Simulation summary

r²SCAN+rVV10 predicts that lanthanum yttrium aluminum oxynitride glass (Y/(La+Y+Al) = 0.24, Al/(La+Y+Al) = 0.22, N/(N+O) = 0.48) (remark: a learned potential made the glass; this method failed its lab check; its conductivities tend to be low) has a κ_AF(100 K) of 0.390 W/(m K), a κ_AF(150 K) of 0.518 W/(m K), a κ_AF(200 K) of 0.606 W/(m K), a κ_AF(250 K) of 0.665 W/(m K), a κ_AF(400 K) of 0.752 W/(m K) and a κ_AF(500 K) of 0.778 W/(m K). r²SCAN gives Ti4MnRu3 (space group P4/mmm) a V/N of 14.4 Å³/atom. r²SCAN+U gives MnV3Sb2(PO4)6 (space group P1) a saturation magnetisation μ_0M_s of 0.25 T. r²SCAN predicts that a neutral missing calcium atom (v_Ca) in PtCaSi3 (space group I4mm) (Ca-rich growth conditions) has a formation energy of the unrelaxed defect of 3.54 eV and a ΔM_net of 0.0 μ_B. r²SCAN gives Al13Fe3 (space group R3c) a d_NN(Fe–Al) of 2.44 Å. GGA-PBEsol predicts that zinc-blende aluminum nitride (-3% strain along [110], no Poisson relaxation) has a min. optical phonon freq. at Γ (imag. as negative) of 669.7 cm^-1, an average high-frequency dielectric constant of 4.607 and a n_∞ (orientational average) of 2.146. When unstrained AlN (P63mc) is measured, the refractive index is 2.154 (at 589 nm). When unstrained AlN (zinc blende, F-43m) is measured, the electronic permittivity is 4.2. GGA-PBEsol predicts that FeMn2B2 (space group P4/mbm) has an intrinsic resistivity at 300 K of 32.0 μΩ·cm. r²SCAN gives Ni2RhIr (space group Cm) a C44 of 153 GPa, a C55 of 105 GPa, a C66 of 111 GPa, a C15 of 16.8 GPa, a C25 of 16.4 GPa and a C35 of -54.6 GPa. GGA-PBEsol gives Zn2LiNaCs2Se4 (space group C222) a min. optical phonon freq. at Γ (imag. as negative) of 45.48 cm^-1. HSE06 + spin-orbit coupling predicts that free carriers (electrons) in Ga2Ca5Sb6 (space group Pbam) has a maximum S²σ/τ at 300 K of 10 ×10¹⁰ W/(m K² s), a maximum S²σ/τ at 600 K of 18 ×10¹⁰ W/(m K² s) and a maximum S²σ/τ at 900 K of 21 ×10¹⁰ W/(m K² s). r²SCAN+rVV10 gives GaIn3K2Br6 (space group C2/m) a hole effective mass along c of 0.38 m_e, a b-axis hole effective mass of 0.39 m_e and a hole effective mass perpendicular to the bc plane of 11 m_e. r²SCAN+U predicts that Li2CrCO7P (space group P2_1) has an E above hull of 27 meV/atom and a density of 2.86 g/cm³.